Calculated properties

1. TlCePdSe3 (space group P21/m): r2SCAN+rVV10 mean Bader charge (Tl) 0.59 e, mean Bader charge (Ce) 1.80 e, mean Bader charge (Pd) 0.03 e, mean Bader charge (Se) -0.81 e
2. WBe4O7 (space group No. 216): r²SCAN mean Bader charge (Be) 1.76 e, mean Bader charge (W) 3.25 e, mean Bader charge (O) -1.47 e
3. Fe6TbGe6 (space group No. 63): r²SCAN mean Bader charge (Tb) 1.46 e, mean Bader charge (Fe) 0.15 e, mean Bader charge (Ge) -0.39 e
4. TaK3TeSe3 (space group No. 160): r2SCAN+rVV10 mean Bader charge (K) 0.81 e, mean Bader charge (Ta) 1.77 e, mean Bader charge (Te) -1.08 e, mean Bader charge (Se) -1.04 e
5. Y3Ag3Ga8 (space group Immm): r²SCAN mean Bader charge (Y) 1.62 e, mean Bader charge (Ag) -0.45 e, mean Bader charge (Ga) -0.44 e
6. Rb2ZnSi3O8 (space group P1): r²SCAN mean Bader charge (Rb) 0.89 e, mean Bader charge (Zn) 1.36 e, mean Bader charge (Si) 3.33 e, mean Bader charge (O) -1.64 e
7. ZnCaTeO5 (space group No. 15): r²SCAN mean Bader charge (Ca) 1.66 e, mean Bader charge (Zn) 1.35 e, mean Bader charge (Te) 3.46 e, mean Bader charge (O) -1.29 e
8. ScLaCa2S4 (space group No. 10): r²SCAN mean Bader charge (Ca) 1.45 e, mean Bader charge (La) 1.65 e, mean Bader charge (Sc) 1.68 e, mean Bader charge (S) -1.56 e
9. Mg4CuAu5 (space group P4/mmm): r²SCAN mean Bader charge (Mg) 1.62 e, mean Bader charge (Cu) 0.29 e, mean Bader charge (Au) -1.36 e
10. Al2AuPd3 (space group No. 11): r²SCAN mean Bader charge (Pd) -0.96 e, mean Bader charge (Au) -0.96 e, mean Bader charge (Al) 1.92 e
11. WTa3 (space group No. 63): r²SCAN mean Bader charge (Ta) 0.29 e, mean Bader charge (W) -0.88 e
12. Ti5TaFe4 (space group P4/mmm): r²SCAN mean Bader charge (Ti) 1.24 e, mean Bader charge (Ta) -0.77 e, mean Bader charge (Fe) -1.36 e
13. C7H6AgF3N4O3S (space group No. 4): r2SCAN+rVV10 mean Bader charge (F) -0.68 e
14. Ca6Au5P (space group Immm): r²SCAN mean Bader charge (Ca) 1.40 e, mean Bader charge (Au) -1.31 e, mean Bader charge (P) -1.83 e
15. Mn2RhN (space group R3m): r²SCAN mean Bader charge (Mn) 1.09 e, mean Bader charge (Rh) -0.65 e, mean Bader charge (N) -1.52 e
16. Pd3FeSb8 (space group No. 148): r²SCAN mean Bader charge (Fe) 0.18 e, mean Bader charge (Pd) -0.52 e, mean Bader charge (Sb) 0.17 e
17. V2Mo3Al (space group C2/m): r²SCAN mean Bader charge (V) 0.47 e, mean Bader charge (Mo) -0.48 e, mean Bader charge (Al) 0.48 e
18. PtRhTa6 (space group No. 200): r²SCAN mean Bader charge (Ta) 0.67 e, mean Bader charge (Rh) -1.80 e, mean Bader charge (Pt) -2.20 e
19. Cu5Se2S2 (space group No. 8): r²SCAN mean Bader charge (Cu) 0.54 e, mean Bader charge (Se) -0.58 e, mean Bader charge (S) -0.76 e
20. ZnIrCaSi2 (space group No. 119): r²SCAN mean Bader charge (Ca) 1.39 e, mean Bader charge (Ir) -1.61 e, mean Bader charge (Zn) 0.20 e, mean Bader charge (Si) 0.01 e
21. Ti10Si7 (space group No. 162): r²SCAN mean Bader charge (Ti) 1.19 e, mean Bader charge (Si) -1.70 e
22. SnIn2Ag2S6 (space group No. 12): r²SCAN mean Bader charge (Ag) 0.51 e, mean Bader charge (In) 1.42 e, mean Bader charge (Sn) 1.67 e, mean Bader charge (S) -0.92 e
23. Al2Ca3Sb4 (space group No. 58): r2SCAN+rVV10 mean Bader charge (Ca) 1.42 e, mean Bader charge (Al) 1.69 e, mean Bader charge (Sb) -1.91 e
24. RhMgAgCl6 (space group No. 163): r²SCAN mean Bader charge (Ag) 0.69 e, mean Bader charge (Mg) 1.74 e, mean Bader charge (Rh) 1.02 e, mean Bader charge (Cl) -0.57 e
25. AuRbS (space group No. 63): r2SCAN+rVV10 mean Bader charge (Rb) 0.82 e, mean Bader charge (Au) -0.06 e, mean Bader charge (S) -0.76 e
26. CaSr4F10 (space group No. 87): r²SCAN mean Bader charge (Sr) 1.72 e, mean Bader charge (Ca) 1.71 e, mean Bader charge (F) -0.86 e
27. CuBaSb (space group No. 109): r2SCAN+rVV10 mean Bader charge (Ba) 1.28 e, mean Bader charge (Cu) -0.21 e, mean Bader charge (Sb) -1.06 e
28. Zr4IrSi (space group P4/mcc): r²SCAN mean Bader charge (Zr) 0.97 e, mean Bader charge (Ir) -2.15 e, mean Bader charge (Si) -1.75 e
29. Ho3PON4 (space group No. 140): r²SCAN mean Bader charge (Ho) 2.05 e, mean Bader charge (P) 3.54 e, mean Bader charge (O) -1.43 e, mean Bader charge (N) -2.06 e
30. ZnYFrTe3 (space group No. 63): r2SCAN+rVV10 mean Bader charge (Fr) 0.79 e, mean Bader charge (Y) 1.87 e, mean Bader charge (Zn) 0.53 e, mean Bader charge (Te) -1.07 e
31. HgAg2CeCl8 (space group No. 10): r2SCAN+rVV10 mean Bader charge (Ag) 0.69 e, mean Bader charge (Ce) 2.19 e, mean Bader charge (Hg) 0.93 e, mean Bader charge (Cl) -0.56 e
32. ScY3La4Se8 (space group No. 166): r2SCAN+rVV10 mean Bader charge (La) 1.44 e, mean Bader charge (Y) 1.75 e, mean Bader charge (Sc) 1.62 e, mean Bader charge (Se) -1.58 e